First-principles data

We ran r2SCAN+rVV10 on RaAsS3 [P21/c] and found that its magnetic moment per formula unit is 0.00 μB.